DFT results

When rhombohedral WMo3O6 (space group R3) is calculated with MS2 (remark: doubtful: it includes the strain energy of another functional's geometry), the energy of mixing from Mo2O3 and W2O3 in the R-3c structure is -8.080 meV/atom.